First-principles data

intermetallic NbVMo2 (Fm-3m, #225) | HISS | mean density of states in a window of roughly ±0.4 eV centred on E_F: 0.589 states/eV per atom